Within r2SCAN meta-GGA, Y2O2Se (space group P-3m1) (at 600 K) is found to have a median free path ℓ of the phonons that carry heat of 18 nm, a median v_g of heat-carrying phonons of 2.9 km s⁻¹ and a thermal-conductivity-weighted median phonon lifetime of 6.2 ps. ZnNiFe4O8 (space group R3m) (at 600 K) was studied in r2SCAN+U, where its median free path ℓ of the phonons that carry heat equals 12 nm, its median v_g of heat-carrying phonons equals 3.5 km s⁻¹ and its thermal-conductivity-weighted median phonon lifetime equals 2.7 ps. H₈Sr₂Th (space group Immm, #71) (temperature: 300 K) was studied in r2SCAN meta-GGA, where its median free path ℓ of the phonons that carry heat equals 32 nm, its median v_g of heat-carrying phonons equals 2.4 km s⁻¹ and its thermal-conductivity-weighted median phonon lifetime equals 15 ps. Ga₄In₂O₉ (space group P3̄c1, #165) (temperature: 600 K) was studied in r2SCAN meta-GGA, where its median free path ℓ of the phonons that carry heat equals 18 nm, its median v_g of heat-carrying phonons equals 3.2 km s⁻¹ and its thermal-conductivity-weighted median phonon lifetime equals 4.5 ps. Within r2SCAN+U, As₂Ba₂CoO₈ (space group P1̄, #2) (temperature: 600 K) is found to have a median free path ℓ of the phonons that carry heat of 9.1 nm, a median v_g of heat-carrying phonons of 2.2 km s⁻¹ and a thermal-conductivity-weighted median phonon lifetime of 3.4 ps. Br₃RbV (space group P6₃cm, #185) (temperature: 300 K) was studied in r2SCAN+U+rVV10, where its median free path ℓ of the phonons that carry heat equals 2.1 nm, its median v_g of heat-carrying phonons equals 1.3 km s⁻¹ and its thermal-conductivity-weighted median phonon lifetime equals 1.6 ps. CaMg₂MnSe₄ (space group I4/mmm, #139) (temperature: 300 K) was studied in r2SCAN meta-GGA, where its median free path ℓ of the phonons that carry heat equals 24 nm, its median v_g of heat-carrying phonons equals 2.7 km s⁻¹ and its thermal-conductivity-weighted median phonon lifetime equals 8.0 ps. Within r2SCAN meta-GGA, Sr2EuRuO6 (space group P21/c) (at 300 K) is found to have a median free path ℓ of the phonons that carry heat of 25 nm, a median v_g of heat-carrying phonons of 2.7 km s⁻¹ and a thermal-conductivity-weighted median phonon lifetime of 7.9 ps. Fe12O13 (space group P1) (at 300 K) was studied in r2SCAN+U, where its median free path ℓ of the phonons that carry heat equals 32 nm, its median v_g of heat-carrying phonons equals 3.2 km s⁻¹ and its thermal-conductivity-weighted median phonon lifetime equals 8.2 ps. Within r2SCAN+rVV10, Ba₂BiOSbSr₂ (space group I4mm, #107) (temperature: 300 K) is found to have a median free path ℓ of the phonons that carry heat of 22 nm, a median v_g of heat-carrying phonons of 1.9 km s⁻¹ and a thermal-conductivity-weighted median phonon lifetime of 11 ps. Within r2SCAN meta-GGA, CuLaMgP₂ (space group P3m1, #156) (temperature: 300 K) is found to have a median free path ℓ of the phonons that carry heat of 11 nm, a median v_g of heat-carrying phonons of 2.4 km s⁻¹ and a thermal-conductivity-weighted median phonon lifetime of 4.9 ps. strontium lutetium oxide (space group Cmcm, #63) (temperature: 300 K) was studied in r2SCAN meta-GGA, where its median free path ℓ of the phonons that carry heat equals 28 nm, its median v_g of heat-carrying phonons equals 2.5 km s⁻¹ and its thermal-conductivity-weighted median phonon lifetime equals 11 ps. Cr₄LaSe₈ (space group R3̄m, #166) (temperature: 300 K) was studied in r2SCAN meta-GGA, where its median free path ℓ of the phonons that carry heat equals 30 nm, its median v_g of heat-carrying phonons equals 1.9 km s⁻¹ and its thermal-conductivity-weighted median phonon lifetime equals 16 ps. Within r2SCAN+rVV10, NaSe₂Tb (space group R3̄m, #166) (temperature: 300 K) is found to have a median free path ℓ of the phonons that carry heat of 20 nm, a median v_g of heat-carrying phonons of 1.7 km s⁻¹ and a thermal-conductivity-weighted median phonon lifetime of 12 ps. La₅O₁₂Y₃ (space group I2₁2₁2₁, #24) (temperature: 300 K) was studied in r2SCAN meta-GGA, where its median free path ℓ of the phonons that carry heat equals 98 nm, its median v_g of heat-carrying phonons equals 2.8 km s⁻¹ and its thermal-conductivity-weighted median phonon lifetime equals 27 ps. Within r2SCAN meta-GGA, ZnSi64 (space group P-43m) (at 300 K) is found to have a median free path ℓ of the phonons that carry heat of 250 nm, a median v_g of heat-carrying phonons of 4.2 km s⁻¹ and a thermal-conductivity-weighted median phonon lifetime of 46 ps. Ca2MgSb2 (space group Cmc21) (at 600 K) was studied in r2SCAN+rVV10, where its median free path ℓ of the phonons that carry heat equals 12 nm, its median v_g of heat-carrying phonons equals 2.3 km s⁻¹ and its thermal-conductivity-weighted median phonon lifetime equals 4.0 ps. Within r2SCAN+U, O₄ScW (space group Cmmm, #65) (temperature: 300 K) is found to have a median free path ℓ of the phonons that carry heat of 37 nm, a median v_g of heat-carrying phonons of 3.5 km s⁻¹ and a thermal-conductivity-weighted median phonon lifetime of 9.5 ps. CaCuVTe3 (space group P21/m) (at 300 K) was studied in r2SCAN+rVV10, where its median free path ℓ of the phonons that carry heat equals 11 nm, its median v_g of heat-carrying phonons equals 1.6 km s⁻¹ and its thermal-conductivity-weighted median phonon lifetime equals 7.6 ps. Within r2SCAN meta-GGA, Cr₄InMgSe₈ (space group F4̄3m, #216) (temperature: 300 K) is found to have a median free path ℓ of the phonons that carry heat of 85 nm, a median v_g of heat-carrying phonons of 2.3 km s⁻¹ and a thermal-conductivity-weighted median phonon lifetime of 32 ps. Within r2SCAN meta-GGA, Ca₅Ir₃O₁₂ (space group P6̄2m, #189) (temperature: 300 K) is found to have a median free path ℓ of the phonons that carry heat of 28 nm, a median v_g of heat-carrying phonons of 3.1 km s⁻¹ and a thermal-conductivity-weighted median phonon lifetime of 8.8 ps. Ba₂O₈Pt₃ (space group R3̄m, #166) (temperature: 600 K) was studied in r2SCAN meta-GGA, where its median free path ℓ of the phonons that carry heat equals 23 nm, its median v_g of heat-carrying phonons equals 2.3 km s⁻¹ and its thermal-conductivity-weighted median phonon lifetime equals 9.7 ps. MgCo2O4 (space group Fd-3m) (at 600 K) was studied in r2SCAN+U, where its median free path ℓ of the phonons that carry heat equals 63 nm, its median v_g of heat-carrying phonons equals 4.5 km s⁻¹ and its thermal-conductivity-weighted median phonon lifetime equals 14 ps. high-pressure uranyl oxide (temperature: 300 K) was studied in r2SCAN meta-GGA, where its median free path ℓ of the phonons that carry heat equals 18 nm, its median v_g of heat-carrying phonons equals 2.0 km s⁻¹ and its thermal-conductivity-weighted median phonon lifetime equals 7.8 ps.